Computed values

- Rb2CdO2 (Pbcn): r2SCAN electronic contribution to the dielectric constant 3.43, ionic dielectric constant 6.77, real part of the refractive index 1.85, birefringence magnitude 0.168, sub-bandgap reflectance 0.089, electronic dipole polarizability 11.3 Å³ per formula unit
- La3AgO6 (P2/m), silver antisite on the lanthanum site, 2n site at (0.39, 0.5, 0.23): r²SCAN with HSE06 band edges (remark: further charges may be stable) unpaired electron number in the q = 0 state 0.00, unpaired electron number in the q = -1 state 1
- LuCuSe2 (P3m1): r2SCAN mass density 7.38 g/cm3, decomposition energy ΔEd (compound minus competing phases) 16 meV/atom, atomization energy per atom 4.67 eV atom⁻¹; vs measured: LuCuSe2 (trigonal, P-3): density = 7.35 g/cm³ (X-ray)
- Na8PbSi6O18 (R-3m): r2SCAN O 2p orbital occupancy per atom 5.2, band center ε_2p − E_VBM of occupied O states -2.16 eV
- NiAu2F8 (P2_1/c), 300 K: r²SCAN+U 100 × F_cubic/F_harmonic at classical thermal displacements 17, 100 × τ_4ph⁻¹/τ_total⁻¹ for heat-carrying modes 16, 100 × κC/(κP + κC) 15
- Ca5FeO6 (C2/m): r²SCAN+U E(VB) − E(VB−1) in the spin channel of the valence-band maximum 0.74 eV
- CaAuAs (P6_3mc): PET-MAD-S 1.6 (machine-learned potential) (remark: doubtful; without LO-TO splitting) ω_max(Γ) 213 cm⁻¹
- K2Pd3Ge (R-3m): r2SCAN mass density 6.58 g/cm3, atomization energy per atom 3.22 eV atom⁻¹, electronic density of states at the Fermi level N(EF) 0.412 per eV per atom
- Ni9Ge2Si (P4/mmm): HSE06 largest absolute integrated magnetization in any Ni atomic sphere 0.63 Bohr magnetons
- SrCrMoO6 (Cm): MACE-MPA-0 (machine-learned potential) lowest q = 0 optical phonon frequency ν_opt (minus sign if imaginary) 84.84 cm⁻¹
- Ca5Ga2As6 (Pbam), silicon-for-arsenic substitution, 4h site at (0.02, 0.41, 0.5), under the most favorable growth conditions for the defect: r²SCAN with HSE06 band edges (remark: further charges may be stable) formation energy (EF = Eg/2) 0.97 eV
- HfZr6Bi2 (P-62m): r2SCAN reflectance (λ = 450 nm) 46 %, reflectance (λ = 550 nm) 53 %, reflectance (λ = 633 nm) 58 %, reflectance (λ = 650 nm) 59 %
- TiNb5 (P-3m1): r²SCAN+rVV10 average volume per atom 17.8 A^3/atom
- zirconium tritelluride (ZrTe3) (P2_1/m), 600 K: r²SCAN+rVV10 (remark: metallic, and in good metals electrons carry most of the heat; by PBEsol + spin-orbit coupling, their part is 18 W/(m K) at 300 K; the lattice part leaves out scattering by electrons, so may be too high) phononic part of the thermal conductivity for heat flow along the crystallographic a axis 2.2 W m⁻¹ K⁻¹, lattice thermal conductivity κl in the b direction 3.2 W m⁻¹ K⁻¹, κ_lat (c axis) 0.48 W m⁻¹ K⁻¹
- Ba4Se3 (R-3m): r²SCAN+rVV10 single-layer strain on separation from the parent crystal -0.9 %, repeat distance per layer in the bulk 15.46 Å, shortest interlayer contact 4.88 Å
- cubic antiperovskite Ca3GeO (Pm-3m), at 1 GPa: HSE06 lowest photon energy hν with α ≥ 10 μm⁻¹ 1.429 eV, optical reflectivity at a wavelength of 589 nm 32.39 %, real refractive index (589 nm) 3.262, 589 nm extinction coefficient 1.065, real refractive index (193 nm) 0.920, 193 nm extinction coefficient 1.529
- Ag7BiF12 (R-3): r2SCAN mean Bader effective charge QB of Ag 0.92 e, mean Bader effective charge QB of Bi 2.23 e, mean Bader effective charge QB of F -0.72 e
- Cs2PdH6 (Fm-3m): HSE06+BSE excitation energy of the lowest-lying bright excitonic state 3.740 eV, BSE refractive index at 589 nm 1.945
- CuAgAl2S2Te2 (C2), P1 configuration, 50% heteroatomic pairs: MACE-MPA-0 (machine-learned potential) average volume per atom 24.7 A^3/atom
- 2H ε-gallium selenide, oxygen-for-selenium substitution, Wyckoff 2i, x = 2/3, y = 1/3, z = 0.15, growth conditions giving the defect its lowest formation energy: r²SCAN+rVV10 with HSE06 band edges defect formation energy at the valence band maximum (q = 0) 0.93 eV, defect formation energy at the valence band maximum (q = -1) 2.95 eV, defect formation energy at the valence band maximum (q = -2) 4.88 eV
- Y2Si3Ge3 (C2/m), SL with (m, n) = (2, 2): HISS DOS within ~0.4 eV of EF 0.263 states/eV per atom
- BeCl2·4H2O (P2_1/c): HSE06 calculated lowest direct bandgap 6.88 eV, calculated band gap in the presence of spin-orbit coupling 6.87 eV
- Ba(NO3)Cl (Pnma), chlorine vacancy defect, atomic chemical potentials pinned by the products of host decomposition: r²SCAN with HSE06 band edges defect formation energy at the valence band maximum (q = +1) -2.37 eV
- NiMn2O6 (P-31m): r²SCAN+U average volume per atom 9.5 A^3/atom
- Hf3Co2Zn3 (P-62m): r2SCAN Im ε_inter at ħω = 3 eV 14, Im ε_inter at ħω = 5 eV 7.6
- delta-tantalum nitride, dilute Mn impurity: r2SCAN (remark: it replaces Ta) enthalpy of solution at saturation -0.77 eV, volume change of the host lattice -2.0 Å³ per solute atom, impurity magnetic moment 3.9 Bohr magnetons
- SmMnTeO6 (Cc): HSE06 (remark: 4f levels left out) calculated energy gap 2.89 eV
- YIr/AlGaN2(000-1) metal-semiconductor junction: r²SCAN with HSE06 band edges (remark: this method failed its lab check) Ec − EF at the interface 1.80 eV, EF − Ev at the interface 2.39 eV
- Pb2B2O5 (P1), oxygen vacancy defect, 1a site at (0.9, 0.43, 0.41): r²SCAN with HSE06 band edges (remark: further charges may be stable) E_ZPL (hole capture, initial charge 0) 2.35 eV, Franck-Condon shift dFC for capture of a hole by a center of charge 0 0.92 eV, ⟨ħω⟩ (h⁺ capture, initial q = 0) 37 meV, classical barrier for nonradiative hole capture in charge state 0 0.55 eV, peak emission energy Eem for hole capture at charge 0 (if radiative) 1.43 eV, photoluminescence linewidth at 300 K for recombination of a valence-band hole with the defect in charge state 0 0.55 eV
- CaAl2Si3O10 (Cc): r2SCAN band gap pressure coefficient 112 meV/GPa, calculated ∂Eg/∂(ln V) -4.20 eV, calculated direct-gap volume deformation potential aV -4.11 eV, hydrostatic bulk modulus 37.5 GPa
- BaNi2Cu (R3m): r2SCAN mean Bader effective charge QB of Ba 1.17 e, mean Bader effective charge QB of Ni -0.41 e, mean Bader effective charge QB of Cu -0.35 e
- BaGdCuTe3 (Cmcm): HSE06 calculated energy gap 1.15 eV